Calculated properties

HSE06 gives AgInAu2Sn2 (R3m) a cell volume (hexagonal axes, Z = 3) of 420.6 Å³ and a volume per atom of 23.37 Å³.

PBEsol predicts that Be12 Co1 (No. 139) has a unit cell volume (26 atoms) of 206.7 Å³ and a volume per atom of 7.952 Å³.

PET-OMat-S (machine-learned potential) predicts that Ir1 Rh2 (No. 164) has a unit cell volume (3 atoms) of 42.57 Å³.

r2SCAN+rVV10 predicts that indium monosulfide (No. 166) has a volume of the conventional unit cell (hexagonal axes) of 317.2 Å³ and a number of atoms in the cell of 12.

r2SCAN+rVV10 gives Au1 Br1 Cl2 Cs1 (No. 139) a unit cell volume of 614.0 Å³, a number of atoms in the cell of 20 and a volume per atom of 30.70 Å³.

optB88-vdW predicts that RTP (rubidium titanyl phosphate) has a cell volume of 901.8 Å³ and a number of atoms in the cell of 64.

PBEsol gives InCuHfSeS2 (P21/m) a conventional cell volume of 260.9 Å³ and a number of formula units Z of 2.

r2SCAN+D4 gives I2 P4 S5 (No. 1) a unit cell volume (Z = 1) of 334.2 Å³.